First-principles data

| Formula | Symmetry | Functional | Remark | Result |
|---|---|---|---|---|
| non-crystalline iron-manganese-tantalum-molybdenum (59 at.% Fe, 17 at.% Mn, 16 at.% Ta and 8 at.% Mo) | - | r2SCAN meta-GGA | a learned potential made the glass; some cells are partly ordered | mass per unit volume 9.75 g/cm³ |
| CuMgNiO4 | P-1 | r2SCAN+U | - | theoretical density 5.01 g/cm³; energy above the convex hull of competing phases 46 meV atom⁻¹ |